Na₄GaAlTa₂O₁₀ (Pmc2₁) was studied in r2SCAN, where its signed distance to the hull of all other phases (positive above) equals 22 meV per atom.

Sr2SnBi2 (Cmc21) was studied in r2SCAN+rVV10 (remark: with spin-orbit coupling), where its signed distance to the hull of all other phases (positive above) equals 62 meV per atom.

CsKLa2Th2Ti2O12 (Pmma) was studied in r2SCAN, where its signed distance to the hull of all other phases (positive above) equals 44 meV per atom.

Ag₂Cu₃O₆ (P1̄) was studied in r2SCAN, where its signed distance to the hull of all other phases (positive above) equals 52 meV per atom and its total density of states (TDOS) at EF equals 0.38 per eV per atom.